Simulation summary

compound & space group & case & method & strain component in the direction normal to (0001) [%] \\
\hline
trigonal Al$_2$BPAs$_2$ & P3m1 & biaxial ε$_∥$ = +0.5%, (0001) plane & r²SCAN & -0.212 \\
HfTa2VC3 & R3m & +2% biaxial strain in the (0001) plane & r²SCAN & -1.672 \\
trigonal AcHgO$_6$I & P312 & biaxial ε$_∥$ = -3%, (0001) plane & r²SCAN & 3.900 \\